First-principles data

CsRbAuP in P21/m by r2SCAN+rVV10 => energy above the convex hull 3 meV/atom, atomisation energy per atom 2.81 eV atom⁻¹, density 5.78 g cm⁻³, DFT+SOC formation energy -0.568 eV atom⁻¹
orthorhombic As1 Ge1 Rh2 in Pmc21, No. 26 by r2SCAN => electron-phonon coupling strength 0.24, partial λ of the lowest three phonon branches relative to λ_tot 40 %, SC transition temperature (Tc) 0.00 K, superconducting Tc from anisotropic theory 0.00 K, Sommerfeld constant γ including the electron-phonon factor (1 + λ) 1.9 mJ/(K² mol of formula units), spin-summed density of states at the Fermi energy 0.16 per eV per atom
tetragonal C2 Os1 U2 in I4/mmm, No. 139 by r2SCAN => DOS-weighted average of E − EF over occupied C 2p states -2.91 eV
monoclinic B5 Ir6 Y1 in C2/m, No. 12 by r2SCAN => Y 4d partial density of states at the Fermi level per eV per Y atom 0.35, Ir 5d partial density of states at the Fermi level per eV per Ir atom 0.23, B 2p partial density of states at the Fermi level per eV per B atom 0.10
trigonal Hf3 Se2 Te4 in P-3m1, No. 164 by rVV10 (remark: without LO-TO splitting) => highest-frequency Γ mode without LO–TO splitting 196 cm-1
tetragonal Cl5 Cs2 O1 Re1 in I4mm, No. 107 by r2SCAN+rVV10 => volume 28.4 A^3/atom
tetragonal Al3 Ru1 Sc4 in P4/mmm, No. 123 by r2SCAN => reflectance at 450 nm 51 %, reflectance at 550 nm 56 %, reflectance at 633 nm 58 %, reflectance at 650 nm 58 %
WSb2O6 in P-1, (001) surface, ending in 4 O over 4 Sb by r2SCAN => surface energy 0.38 J/m^2
Li2PtH6 in Fm-3m by HSE06+BSE => EX (lowest bright state) 4.948 eV, refractive index at 589 nm including excitonic effects 2.260
CoO2 in Pnnm by r2SCAN+U => maximum local magnetic moment 0.36 μ_B, volume magnetization μ0M 0.47 T, unsigned degree of spin polarisation at EF 100 %, lowest energy among non-FM spin configurations, referenced to FM 25 meV per magnetic atom
monolayer MgBr2 stacked on monolayer PtS2 by r2SCAN+rVV10 with HSE06 band edges (remark: this method failed a lab check: barrier for holes) => barrier height for holes going from PtS2 to MgBr2 1.16 eV
tetragonal Mn1 Si1 Zn1 in P4/nmm, No. 129 by SevenNet-0 (machine-learned potential) (remark: not the ground state) => volume 13.8 A^3/atom
hexagonal Ba2 Cu1 O6 Ru1 in P63/mmc, No. 194 by r2SCANh => calculated electronic band gap 0.99 eV
tetragonal Cu1 Fe2 Sc5 in I4/mcm, No. 140 by r2SCAN => resistivity–mean free path product along the worst axis 38.1 ×10⁻¹⁶ Ω m², charge-current spin polarization Pj 20 %
Ba2MgGe2O7 in P-421m, N on O's site, site 2c at 0 0.5 0.84 by r2SCAN with HSE06 band edges => number of singly occupied orbitals in the +1 charge state 2, number of singly occupied orbitals in the 0 charge state 1, number of singly occupied orbitals in the -1 charge state 0.00
tetragonal Mn2 Rh9 Zn1 in P4/mmm, No. 123 by r2SCAN => shortest Mn–Rh bond length 2.67 Å, NN Rh–Rh separation 2.68 Å, shortest Rh–Zn bond length 2.69 Å
tetragonal In1 Ru3 Zr2 in P4/mmm, No. 123 by r2SCAN => G 88.1 GPa, Young's modulus 229 GPa, Poisson's ratio (μ) 0.30, density 9.77 g cm⁻³, incompressibility K 188 GPa, universal anisotropy index A^U 0.16
BaLa2Sc2O7 in P42/mnm by Meep, on r2SCAN with the gap of HSE06 => metalens zone efficiency at 365 nm 64.9 %
trigonal Cu2 Ga2 La1 Y1 in P-3m1, No. 164 by r2SCAN => elastic modulus c11 153 GPa, elastic modulus c12 54.3 GPa, elastic modulus c13 55.3 GPa, elastic modulus c33 99.4 GPa, elastic modulus c44 33.5 GPa, elastic modulus c14 5.3 GPa
rhombohedral Cu1 Pd3 Sb8 in R-3, No. 148 by r2SCAN => absolute value of the nuclear quadrupole coupling constant of copper 5.25 MHz, maximum copper nuclear quadrupole resonance (NQR) frequency 2.62 MHz
monoclinic Cm2Br3 in C2/m, No. 12 by r2SCAN+rVV10 => energy separation to the next valence band of the same spin 0.21 eV
tetragonal Au1 Mg2 Sc1 in P4mm, No. 99 by r2SCAN => resistivity–mean free path product along the worst axis 15.2 ×10⁻¹⁶ Ω m²
orthorhombic Co2 Fe3 Mn1 Pd4 in Pmm2, No. 25 by PET-OMat-S (machine-learned potential) (remark: without LO-TO splitting) => highest-frequency Γ mode without LO–TO splitting 262 cm-1
triclinic Br6 Fe2 I2 Na1 in P-1, No. 2 by r2SCAN+U+rVV10 => size of the spin moment per iron atom with spin-orbit interaction included 3.84 μ_B, size of the spin moment per iodine atom with spin-orbit interaction included 0.15 μ_B